First-principles data

We ran r²SCAN+rVV10 on monoclinic Y$_6$CS$_2$ (space group C2/m) and found that its square root of the mean-square Fermi velocity is 2.38 ×10⁵ m/s and its Drude plasma energy (maximum over directions) is 2.26 eV.